Simulation summary

| Crystal | Symmetry | Functional | Result |
|---|---|---|---|
| monoclinic I2LuO2Sc | C2/m | r2SCAN+rVV10 | O 2p electron count per atom (filled states) 4.9; occupied O 2p band center relative to the valence band maximum -4.19 eV; I 5p electron count per atom (filled states) 5.3; occupied I 5p band center relative to the valence band maximum -1.88 eV |
| rhombohedral ClHSeZr | R3m | r2SCAN+rVV10 | Zr 4d electron count per atom (filled states) 2.8; occupied Zr 4d band center relative to the valence band maximum -3.46 eV; H 1s electron count per atom (filled states) 1.1; occupied H 1s band center relative to the valence band maximum -4.90 eV; Se 4p electron count per atom (filled states) 4.4; occupied Se 4p band center relative to the valence band maximum -1.84 eV |
| rhombohedral Cl8LiV3 | R-3m | r2SCAN+U+rVV10 | V 3d electron count per atom (filled states) 3.5; centre of gravity of the occupied V 3d states with respect to the Fermi energy -1.69 eV; Cl 3p electron count per atom (filled states) 5.5; centre of gravity of the occupied Cl 3p states with respect to the Fermi energy -3.90 eV |
| tetragonal ordered AlSb0.5As0.5 | P-4m2 | r2SCAN+rVV10 | Al 3p electron count per atom (filled states) 1.8; Sb 5s electron count per atom (filled states) 1.4; occupied Sb 5s band center relative to the valence band maximum -9.34 eV; Sb 5p electron count per atom (filled states) 3.7; occupied Sb 5p band center relative to the valence band maximum -2.43 eV; As 4s electron count per atom (filled states) 1.4 |
| monoclinic Ge4Ni2Sr3 | C2/m | r2SCAN | Ni 3d electron count per atom (filled states) 9.0; centre of gravity of the occupied Ni 3d states with respect to the Fermi energy -1.66 eV; Ge 4s electron count per atom (filled states) 1.5; centre of gravity of the occupied Ge 4s states with respect to the Fermi energy -8.48 eV; Ge 4p electron count per atom (filled states) 3.4; centre of gravity of the occupied Ge 4p states with respect to the Fermi energy -2.42 eV |
| orthorhombic Cu5Ga4Sr2 | Fmmm | r2SCAN | Cu 3d electron count per atom (filled states) 9.7; centre of gravity of the occupied Cu 3d states with respect to the Fermi energy -3.30 eV; Ga 4s electron count per atom (filled states) 1.4; centre of gravity of the occupied Ga 4s states with respect to the Fermi energy -6.48 eV; Ga 4p electron count per atom (filled states) 2.7; centre of gravity of the occupied Ga 4p states with respect to the Fermi energy -2.80 eV |
| cubic CdCu4Yb | F-43m | r2SCAN | Yb 5d electron count per atom (filled states) 2.8; centre of gravity of the occupied Yb 5d states with respect to the Fermi energy -3.07 eV; Yb 4f electron count per atom (filled states) 13.7; centre of gravity of the occupied Yb 4f states with respect to the Fermi energy -0.35 eV; Cu 3d electron count per atom (filled states) 9.8; centre of gravity of the occupied Cu 3d states with respect to the Fermi energy -3.06 eV |
| orthorhombic BaIn4Pd2Y | Amm2 | r2SCAN | Ba 5p electron count per atom (filled states) 5.9; centre of gravity of the occupied Ba 5p states with respect to the Fermi energy -13.64 eV; Y 4d electron count per atom (filled states) 1.9; centre of gravity of the occupied Y 4d states with respect to the Fermi energy -2.36 eV; Pd 4d electron count per atom (filled states) 9.4; centre of gravity of the occupied Pd 4d states with respect to the Fermi energy -3.30 eV |